Formula	Symmetry	Case	Functional	Result
Ni2CoTeO6	R3	-	r²SCAN+U	Ni RMS displacement per axis at 298 K 0.065 Å; Co RMS displacement per axis at 298 K 0.071 Å; Te RMS displacement per axis at 298 K 0.052 Å; O RMS displacement per axis at 298 K 0.071 Å
Fe3GaSi2	P6/mmm	-0.8% biaxial strain parallel to (0001)	r2SCAN	lattice parameter a 4.876 Å; c lattice constant 3.883 Å; density 6.093 g/cc; average distance from each atom to its closest neighbor 2.405 Å; d_min(Si–first shell) 2.398 Å; longest Si bond length in the first coordination shell 2.398 Å
Y4RhSeS2	P2/m	-	r2SCAN	imaginary part of the dielectric constant due to interband transitions at 3 eV 6.7; imaginary part of the dielectric constant due to interband transitions at 5 eV 7.9
Sn4SbSeS2	P2/m	-	r²SCAN+rVV10	heat of formation -0.3 eV/atom
Hg2ReF6	P-31m	-	r²SCAN+rVV10	DOS(EF) 0.37 per eV per atom
Ga(IO3)3	P63	at 300 K	r2SCAN	median mean free path of heat-carrying phonons 24 nm; median heat-carrier speed 1.9 km s⁻¹; τ_median of heat-conducting phonons 10 ps
RbTl2Zn2F7	I4/mmm	-	HSE06	calculated band gap Eg 5.2 eV
CaGa4	I4/mmm	-	r2SCAN	colour parameter L* 82; redness (a*) 0.00; color parameter b* -2; CIELAB chroma 2